Computed values

NaB3H8 (Pmn21, no. 31) was studied in r2SCAN+rVV10 and r2SCAN, where its strongest infrared line equals 2466 cm-1, its strongest infrared line's intensity equals 517 km/mol, its total infrared intensity equals 2669 km/mol and its highest polar longitudinal frequency equals 2559 cm-1. Within DFT (r2SCAN), AuSi (C2/m, no. 12) is found to have an absorption of a small sphere in water (400 to 700 nm) of 8.1 μm²/μm³ and an absorption of a small sphere in water (700 to 1350 nm) of 1.7 μm²/μm³. Within r2SCAN+rVV10, SnGeSb2Te2 (P3m1, no. 156) is found to have a density of 6.31 g/cm³, a cohesive energy of 3.12 eV/atom and a states at Fermi level of 0.016 per eV per atom. Within DFT-PBEsol, BaLaHf2O5 (P4/mmm, no. 123) is found to have a bulk modulus of 153 GPa. C12H18N4NiO3 (P-1, no. 2) was studied in r2SCAN+rVV10, where its energy above hull equals 150 meV/atom, its cohesive energy equals 4.66 eV/atom and its density equals 1.78 g/cm³. Within hybrid DFT (HSE06), Fe7C3 (Pnma) (remark: it relaxed far from the starting structure) is found to have a spin moment of Fe of 2.95 μB. RhIr8 (I4/mmm, no. 139) was studied in DFT (r2SCAN), where its unscreened plasma energy of free electrons equals 8.94 eV, its plasmonic quality −ε1/ε2 at 633 nm equals 0.62, its sunlight absorbed by an opaque piece equals 20 %, its daylight through a 10 nm film equals 9 %, its width of hyperbolic range equals 0.00 eV and its mean interband ε2 from 800 to 2500 nm equals 52. Within rVV10, TiSn2PtS8 (P2/m) is found to have a density of states within about 0.4 eV of the Fermi level of 0.230 states/eV per atom. Y2ScZr (Amm2, no. 38) was studied in DFT (r2SCAN), where its volume equals 28 Å³ per atom. Within DFT (r2SCAN), TbTiGe (P4/nmm) is found to have a resistivity times mean free path along worst axis of 58.8 ×10⁻¹⁶ Ω m² and a spin polarisation of current of -15 %. Sc3Ta3Ru10B4 (Amm2, no. 38) was studied in DFT (r2SCAN), where its mean Bader basin volume (Sc) equals 9.9 Å³, its mean Bader basin volume (Ta) equals 12.9 Å³, its mean Bader basin volume (Ru) equals 17.0 Å³ and its mean Bader basin volume (B) equals 7.9 Å³. Within DFT (r2SCAN), Ca3Ag8 (Im-3m) is found to have an elastic constant (C11) of 76.1 GPa, an elastic constant (C12) of 46.2 GPa and an elastic constant (C44) of 25.0 GPa.